C8H10 (No. 14) | r2SCAN with spin–orbit coupling | magnitude of the valence-band spin splitting 0.00 meV | spin-splitting coefficient α_VB 0.00 eV Å | spin-splitting energy ΔE (CB) 0.00 meV | conduction-band spin-splitting coefficient α 0.00 eV Å